First-principles data

Formula  Symmetry  Theory  Result
trigonal Mg2Rh2PdSn4  P3m1  r²SCAN  total magnetic moment 0.00 μB per formula unit
orthorhombic Nb5MoInSn  Pmm2  r²SCAN  net moment 0.00 μB/formula unit